Computed values

DFT-r2SCAN gives ZrNbSb (Pnma) a bare plasma frequency ωpl of 2.88 eV, an RMS Fermi velocity of 3.74 ×10⁵ m/s, an electrical resistivity times electron MFP of 23.9 ×10⁻¹⁶ Ω m², a lowest plasma frequency ωp of 2.53 eV, a maximum plasma frequency of 3.10 eV and a ρλ along the most favorable axis of 20.9 ×10⁻¹⁶ Ω m².
DFT-r2SCAN predicts that tetragonal Ba₂AuAl₇ (P4̄m2) has a bare plasma frequency ωpl of 3.62 eV, an RMS Fermi velocity of 5.81 ×10⁵ m/s, an electrical resistivity times electron MFP of 23.7 ×10⁻¹⁶ Ω m², a lowest plasma frequency ωp of 2.33 eV, a maximum plasma frequency of 4.12 eV and a ρλ along the most favorable axis of 19.4 ×10⁻¹⁶ Ω m².
DFT-r2SCAN predicts that monoclinic Ag₃Zn₂Ga₂ (C2/m) has a bare plasma frequency ωpl of 7.76 eV, an RMS Fermi velocity of 11.5 ×10⁵ m/s, an electrical resistivity times electron MFP of 9.84 ×10⁻¹⁶ Ω m², a lowest plasma frequency ωp of 6.99 eV, a maximum plasma frequency of 8.21 eV and a ρλ along the most favorable axis of 8.83 ×10⁻¹⁶ Ω m².
DFT-r2SCAN predicts that orthorhombic Y₃Sc₃In₂ (Pmmm) has a bare plasma frequency ωpl of 2.41 eV, an RMS Fermi velocity of 2.69 ×10⁵ m/s, an electrical resistivity times electron MFP of 26.1 ×10⁻¹⁶ Ω m², a lowest plasma frequency ωp of 2.26 eV, a maximum plasma frequency of 2.50 eV and a ρλ along the most favorable axis of 24.5 ×10⁻¹⁶ Ω m².